Computed values

Calculations on YbOBr [P4/nmm, No. 129] with r2SCAN+rVV10 yield a Vzz at the O nucleus of -0.124 ×10²¹ V/m², a ηQ(O) of 0.00, a magnitude of CQ(O) of 0.077 MHz, a maximum oxygen nuclear quadrupole resonance (NQR) frequency of 0.023 MHz, a Vzz at the Br nucleus of -8.17 ×10²¹ V/m² and a ηQ(Br) of 0.00.